{"compound": "CoFeNi2", "space_group": "I-4m2", "method": "r2SCAN", "remark": "another spin order may be lower", "magnetic moment [μB per formula unit]": 6.07}
{"compound": "Cl8CuLi6", "space_group": "I4/mmm", "method": "r2SCAN+U", "total magnetic moment per formula unit [Bohr magnetons]": 0.00}
{"compound": "BaSi2", "space_group": "P63/mmc", "method": "r2SCAN", "magnetic moment [μB/formula unit]": 0.00}
{"compound": "F4FeMg", "space_group": "Cmmm", "method": "WC", "remark": "other calculations of this phase find no net moment", "magnetic moment [μB/formula unit]": 4.00}
{"compound": "RuSiO5", "space_group": "P4/nmm", "method": "r2SCAN+rVV10", "magnetic moment [μB/formula unit]": 0.00}
{"compound": "Ba3Bi4RhSc", "space_group": "Cm", "method": "r2SCAN", "remark": "the magnetic order is undecided", "magnetic moment per formula unit [μB]": 0.23}
{"compound": "Eu2Ir3Pt", "space_group": "R-3m", "method": "PBEsol", "remark": "another spin order may be lower", "net magnetic moment [μB per formula unit]": 12.92}
{"compound": "As4Cs3P3", "space_group": "R3", "method": "r2SCAN+rVV10", "total magnetic moment per formula unit [Bohr magnetons]": 0.00}